Computed values

Compound, Space group, Theory, "Conventional cell volume (hexagonal axes, Z = 6) [Å³]", Volume per atom [Å³]
rhombohedral La2C3N6, R-3c, r²SCAN+rVV10, 1267, 19.19